Computed values

| Crystal | Space group | System | Functional | Remark | Result |
|---|---|---|---|---|---|
| La5Fe3Ga2 | I213 | - | r²SCAN | - | states at the Fermi level 0.75 per eV per atom |
| C13H14N4S | Pc | - | r2SCAN+rVV10 | - | field gradient Vzz (S) 21.1 ×10²¹ V/m²; field gradient's asymmetry (S) 0.68; quadrupole coupling size (S) 35.4 MHz; highest NQR line (S) 19.0 MHz |
| NbSnSb | Fddd | - | r²SCAN | - | field gradient Vzz (Sb) -15.2 ×10²¹ V/m²; field gradient's asymmetry (Sb) 0.71; quadrupole coupling size (Sb) 200 MHz; highest NQR line (Sb) 55.4 MHz |
| ordered InSe0.75S0.25 | Pmn21 | - | r2SCAN+rVV10 | - | field gradient Vzz (S) -9.12 ×10²¹ V/m²; field gradient's asymmetry (S) 0.61; quadrupole coupling size (S) 15.3 MHz; highest NQR line (S) 8.11 MHz |
| Bi2Mg2Ba | P-3m1 | native Bi interstitial | r2SCAN+rVV10 with HSE06 band edges | further charges may be stable | unpaired electrons (charge +3) 0.00; unpaired electrons (charge +2) 1; unpaired electrons (charge +1) 0.00; unpaired electrons (charge 0) 1; unpaired electrons (charge -1) 0.00 |
| CaBaSi | Pnma | free holes | HSE06 with spin–orbit coupling | - | highest power factor over relaxation time (300 K) 10 ×10¹⁰ W/(m K² s); highest power factor over relaxation time (600 K) 23 ×10¹⁰ W/(m K² s); highest power factor over relaxation time (900 K) 34 ×10¹⁰ W/(m K² s) |
| Tl2Se | P-3m1 | - | r2SCAN+rVV10 | - | colour CIELAB (L*) 72; colour CIELAB (a*) 4; colour CIELAB (b*) -9; colour CIELAB (C*) 10 |
| Cs4AgAuI2 | P2/m | - | r2SCAN+rVV10 | - | volume 53 Å³/atom |